Zr2AsP (space group P63/mmc) by r2SCAN meta-GGA -> unscreened plasma energy of free electrons 3.02 eV, least unscreened plasma energy over polarisations 2.39 eV, lowest plasmon 18.68 eV, sunlight absorbed by an opaque piece 46 %, daylight through a 10 nm film 26 %, width of hyperbolic range 0.00 eV
W2Al(001) surface (space group I4/mcm) by r2SCAN meta-GGA -> work function 4.4 eV
La2MgIn (space group Pmmm) by r2SCAN meta-GGA -> states at the Fermi level per eV per atom of its element (La 5d) 1.05, states at the Fermi level per eV per atom of its element (La 4f) 0.098, states at the Fermi level per eV per atom of its element (In 5s) 0.043, states at the Fermi level per eV per atom of its element (In 5p) 0.59
La5Sn3C (space group P63/mcm) by r2SCAN meta-GGA -> hydrostatic bulk modulus 56.1 GPa